First-principles data

r2SCAN+rVV10 predicts that the (001) surface of Rb2Zn3O4 (Ibam) has a surface ionization energy of 1.81 eV.